Calculated properties

compound; symmetry; system; method; E(ε) − E(0) [meV atom⁻¹]; average in-plane stress (σxx + σyy)/2 (tensile > 0) [GPa]
AlB₂N₃; Imm2, no. 44; -1% biaxial strain in the (010) plane; DFT-r2SCAN; 3.447; -7.159